With DFT (r2SCAN), we obtain for La$_2$Pd$_2$Au [Cmmm] an atomic volume of 23.9 Å3/atom.
With rev-vdW-DF2, we obtain for SnPtTe3S [P1] an enthalpy of formation of -0.28 eV/atom.
Calculations on Cs$_2$Pt$_3$O$_8$ [C2/m] with DFT (r2SCAN) yield a DOS(E$_F$) (with SOC) of 0.09 per eV per atom.
With r2SCAN+rVV10, we obtain for C$_4$H$_8$N$_6$ [P2$_1$/c] a C 2p PDOS per atom integrated over occupied states of 2.6, a barycentre of the filled part of the C 2p band referenced to the valence band edge E$_v$ of -5.04 eV, a H 1s PDOS per atom integrated over occupied states of 0.6, a barycentre of the filled part of the H 1s band referenced to the valence band edge E$_v$ of -5.40 eV, a N 2p PDOS per atom integrated over occupied states of 3.3 and a barycentre of the filled part of the N 2p band referenced to the valence band edge E$_v$ of -4.55 eV.
Calculations on Gd2ReB6 [Pbam] with DFT (r2SCAN) yield an enthalpy of formation of -0.61 eV/atom.
Calculations on C$_{13}$H$_{10}$AgF$_3$N$_4$O$_3$S [P-1] with r2SCAN+rVV10 shifted to the HSE06 gap yield a computed absorption onset relative to the band gap of 0.16 eV, an E$_{onset}$ (direct absorption, α = 10/μm) of 3.65 eV, an α at 589 nm (direct transitions only) of 0.00 per μm and an ideal solar conversion efficiency of a 0.5 micron thick PV cell without phonon-assisted absorption of 5.1 %.
Calculations on RhPdGe$_2$ [P2$_1$/m] with DFT (r2SCAN) yield a ρ × λ (worst axis) of 32.4 ×10⁻¹⁶ Ω m².
With hybrid DFT (HSE06), we obtain for Bi2CeK3Te6 [C2/m] a computed E$_{gap}$ of 2.42 eV.
Calculations on NH4V3O8 [P21/m] with r2SCAN+rVV10 yield a calculated density of 3.08 g/cm³. Measurements on it find a density of 3.03 g/cm³ (powder).
Calculations on IrGa$_2$ [Cmcm] with HSE06 + spin-orbit coupling yield an intrinsic Seebeck coefficient along the a axis at room temperature of 1 μV/K, an intrinsic Seebeck coefficient along the a axis at 600 K of 2 μV/K, an intrinsic Seebeck coefficient along the a axis at 900 K of 4 μV/K, an intrinsic Seebeck coefficient along the b axis at room temperature of 6 μV/K, an intrinsic Seebeck coefficient along the b axis at 600 K of 12 μV/K and an intrinsic Seebeck coefficient along the b axis at 900 K of 16 μV/K.
With r2SCAN+rVV10, we obtain for C18H21O6P [P1] an enthalpy of formation of -0.33 eV/atom.
With DFT (r2SCAN), we obtain for LiNpTiS4 [Imma] a computed E$_{gap}$ of 0.00 eV.
Calculations on AgScSe$_2$ [R-3m] with DFT (r2SCAN) yield an enthalpy of formation of -1.25 eV/atom.
Calculations on PtTe2 on GaN(0001) with DFT (r2SCAN) yield an interfacial energy γ of 1.21 J m⁻².
With DFT (r2SCAN), we obtain for Cu as a dilute alloying solute in Zr$_6$RhTe$_2$ [P-62m] (remark: it replaces Rh) a solution enthalpy at the solid solubility limit of -0.02 eV and a solute-induced volume change of -1.9 Å³ per solute atom.
Calculations on a Cd$_2$SiTe$_4$(103) slab [I-4] with r2SCAN+rVV10 (remark: may be polar) yield a surface formation energy of 0.51 J m⁻².
Calculations on wurtzite beryllium oxide with PET-OMAD-S (machine-learned potential) yield a bulk elastic modulus of 209 GPa. In experiments on it, the bulk modulus is 214 GPa (room temperature or extrapolated to static limit).
Calculations on C$_{22}$H$_{24}$Eu$_2$O$_{16}$ [P-1] with r2SCAN+rVV10 yield a valence-band hole effective mass at an angle of 6° to a of 8.0 m₀ and a hole mass 10° off the ab-plane normal of 23 m₀.
With DFT (r2SCAN), we obtain for K$_2$BiF$_8$ [C2/m] a net spin magnetic moment including spin–orbit interaction of 1.00 μB per formula unit.
Calculations on Rh$_2$CuAl$_4$ [R-3m] with HLE17 yield a density of electronic states g(E) within roughly 0.2 eV on either side of the Fermi level of 0.296 states/eV per atom.
With r2SCAN+rVV10 shifted to the HSE06 gap, we obtain for Na$_2$ErSbTe$_4$ [P2/m] a long-wavelength limit of the optical refractive index n$_∞$ of 3.22, an ε$_∞$ of 10.4, a 589 nm refractive index of 4.57, a long-wavelength refractive-index anisotropy of 0.389, a Δn at 589 nm of 1.446 and an E$_{onset}$ (direct absorption, α = 1/μm) of 1.85 eV.
Calculations on ZnO (zinc oxide) [F-43m] (+1.2% uniaxial strain along [001]) with PBEsol0 yield a wavenumber of the lowest-lying optical phonon at the Brillouin zone centre (negative if imaginary) of 403.1 cm-1.
With DFT (r2SCAN), we obtain for Lu$_3$Co [Pnma] a net spin moment of 0.00 μ_B/atom.
Calculations on B substituting for Ge in ZnGePAs [I212121] (1 in 8) with DFT-PBEsol yield a substitution energy E$_{sub}$ of 0.84 eV.
With hybrid DFT (HSE06), we obtain for ordered MgS$_{0.25}$Se$_{0.5}$Te$_{0.25}$ [C222] a computed E$_{gap}$ of 3.20 eV.
With r2SCAN+U, we obtain for Na$_2$Mn$_2$PdO$_6$ [C2/m] an enthalpy of formation of -1.66 eV/atom.
Calculations on a barium metasilicate (001)/cubic zinc sulfide (110) stack with r2SCAN+rVV10 yield a W$_{sep}$ of 0.873 J m⁻², a shortest interfacial contact distance of 2.01 angstrom and an interface dipole potential step ΔV of -2.33 eV.
Calculations on ScCoRh2B [P4/mmm] with DFT (r2SCAN) yield a CIELAB lightness L* of 81, a colour parameter a* of -4, a b* (CIELAB color) of 1 and a chroma (C*$_{ab}$) of 5.
Calculations on CdSnSbP [Cc] with HSE06 + spin-orbit coupling yield an intrinsic Seebeck coefficient at room temperature of -605 μV/K, an intrinsic Seebeck coefficient at 600 K of -337 μV/K and an intrinsic Seebeck coefficient at 900 K of -229 μV/K.
With DFT (r2SCAN), we obtain for La$_{12}$Pd$_5$Sn [Immm] an average Bader charge of La of 0.89 e, an average Bader charge of Pd of -1.73 e and an average Bader charge of Sn of -2.02 e.
Calculations on ZrIrZn$_2$ [Pmmn] with DFT (r2SCAN) yield an absolute value of the nuclear quadrupole coupling constant of zinc of 11.4 MHz and a highest-frequency Zn NQR line of 3.12 MHz.
Calculations on LaSbF$_8$ [P2$_1$/m] with DFT (r2SCAN) yield an ω$_{max}$ of 715 cm-1, a highest zone-center longitudinal optical phonon frequency of 715 cm-1, a mean phonon frequency of 280 cm-1, a θ$_D$ (from mean phonon frequency) of 538 K, a largest phonon band gap of 111 cm-1 and a zero-point energy of 52.1 meV per atom.